Calculated properties

AgInGa4Te8 in C2
functional: r2SCAN+rVV10
vibrational free energy (50 K): 21 meV/atom
vibrational free energy (100 K): 14 meV/atom
vibrational free energy (200 K): -14 meV/atom
vibrational free energy (298 K): -54 meV/atom
vibrational free energy (600 K): -219 meV/atom
vibrational free energy (1000 K): -498 meV/atom

RuO2 in Pa-3
functional: r2SCAN
vibrational free energy (50 K): 79 meV/atom
vibrational free energy (100 K): 78 meV/atom
vibrational free energy (200 K): 74 meV/atom
vibrational free energy (298 K): 63 meV/atom
vibrational free energy (600 K): -4 meV/atom
vibrational free energy (1000 K): -147 meV/atom